Computed values

Within PBE, NaOH (caustic soda) (R-3) is found to have a total spin moment per formula unit of 0.00 μB. Within r2SCAN, Ba2MnZn2P2O2 (I4/mmm) (remark: the magnetic order is undecided) is found to have a magnetic moment of 0.00 μB/formula unit. KSc2InTe4 (C2/m) was studied in r2SCAN+rVV10, where its net moment per formula unit equals 0.00 μB. MgBe5P4 (R3m) was studied in r2SCAN, where its total spin moment per formula unit equals 0.00 μB. Within BLYP, Sc3Mn2IrSn3 (Amm2) (remark: another spin order may be lower) is found to have a total magnetic moment of 6.77 μB/formula unit. Within r2SCAN, SrMgSnS4 (I-4) is found to have a magnetic moment of 0.00 μB per formula unit. NdPdSb2 (P4/nmm) was studied in r2SCAN+rVV10 (remark: 4f moments left out), where its net moment equals 0.00 μB/formula unit. Within PBEsol, Pd4In3Ge (R3) is found to have a magnetic moment of 0.00 μB/formula unit. MnNiS4 (C2/m) was studied in rev-vdW-DF2 (remark: other calculations of this phase find no net moment), where its magnetic moment equals 2.40 μB/formula unit. Within r2SCAN+rVV10, Sr4HfSb4 (P-43n) is found to have a net moment of 0.00 μB/formula unit. Within r2SCAN+D4, LaBi3O4Te2 (C2/m) is found to have a total magnetic moment of 0.00 μB/formula unit. Within B3LYP, Heusler Pd2TiSn (Fm-3m) is found to have a total magnetic moment of 0.00 μB/formula unit. Within r2SCAN, V2AlB6 (P6/mmm) is found to have a net moment of 0.00 μB/formula unit. Within r2SCAN, Ba4BiFeO8 (Cmmm) is found to have a net magnetic moment of 0.00 μB/formula unit. Within HSE06, HfNbVTiO8 (Pmmm) (remark: another spin order may be lower) is found to have a magnetic moment of 1.92 μB per formula unit. CuHF3 (P21/c) was studied in r2SCAN, where its total spin moment per formula unit equals 0.00 μB. V3Fe2Si (Fd-3m) was studied in PBE, where its net magnetic moment equals 0.47 μB per formula unit. Within r2SCAN, CrPdPt2 (P4/mmm) is found to have a magnetic moment of 0.00 μB per formula unit. brownmillerite-type Sr2Co2O5 (Ima2) was studied in optB86b-vdW, where its net magnetic moment equals 1.2 μB/formula unit. SrZnBi2 (I4/mmm) was studied in r2SCAN, where its magnetic moment per formula unit equals 0.00 μB. brownmillerite Sr2In2O5 (Ima2) was studied in HSEsol, where its net moment per formula unit equals 0.00 μB. LiSrVF6 (P-31c) was studied in PBE+U, where its magnetic moment equals 2.00 μB/formula unit. KCuNpS3 (Cmcm) was studied in r2SCAN, where its total spin moment equals 3.0 μB per formula unit. Within LDA, Co2PtNi (P4/mmm) is found to have a total magnetic moment per formula unit of 4.64 μB.